Simulation summary

We ran r²SCAN+rVV10 on Cs2LiVSe4 (Fddd) and found that its electron mass (along a) is 1.2 m_e, its electron mass (along b) is 2.2 m_e and its electron mass (along c) is 3.6 m_e.

We ran r²SCAN+U on Cr$_{2}$O$_{17}$Ti$_{7}$ (P$\bar{1}$, No. 2) and found that its electron mass (at 6° from b) is 0.86 m_e and its electron mass (at 6° from the normal to the bc plane) is 5.2 m_e.

We ran r²SCAN+rVV10 on Cs5AuI4 (I4/m) and found that its electron mass (in the ab plane) is 12 m_e and its electron mass (along c) is 0.42 m_e.

We ran r2SCAN on Ba$_{2}$CrO$_{5}$ (C2/m, No. 12) and found that its electron mass (at 2° from c) is 6.2 m_e, its electron mass (along b) is 15 m_e and its electron mass (at 2° from the normal to the bc plane) is 18 m_e.

We ran r²SCAN+rVV10 on CsLiSbTl (R3m, No. 160) and found that its electron mass (in the ab plane) is 0.30 m_e and its electron mass (along c) is 0.46 m_e.

We ran r²SCAN+U on K$_{2}$O$_{12}$VW$_{3}$ (C2/m, No. 12) and found that its electron mass (at 6° from a) is 1.2 m_e, its electron mass (along b) is 2.0 m_e and its electron mass (at 6° from the normal to the ab plane) is 2.7 m_e.

We ran r2SCAN on AsCs$_{2}$H$_{3}$O$_{8}$Se (P$\bar{1}$, No. 2) and found that its electron mass (at 6° from c) is 0.56 m_e, its electron mass (at 6° from the normal to the ac plane) is 0.58 m_e and its electron mass (at 2° from a) is 0.65 m_e.

We ran r2SCAN on Tl2BaP4O12 (I-4) and found that its electron mass (in the ab plane) is 3.4 m_e and its electron mass (along c) is 0.84 m_e.

We ran r2SCAN on Mg3Cd(CO3)4 (R32) and found that its electron mass (in the ab plane) is 0.80 m_e and its electron mass (along c) is 1.9 m_e.

We ran r2SCAN on MgGeF6 (R-3) and found that its electron mass (in the ab plane) is 0.68 m_e and its electron mass (along c) is 0.63 m_e.

When Gd6PoO12 (R-3) is calculated with r2SCAN, the electron mass (in the ab plane) is 1.1 m_e and the electron mass (along c) is 1.9 m_e.

We ran r²SCAN+U+rVV10 on SrPb2MnBr8 (P2/m) and found that its electron mass (at 6° from the normal to the ab plane) is 0.85 m_e, its electron mass (along b) is 1.4 m_e and its electron mass (at 6° from a) is 1.8 m_e.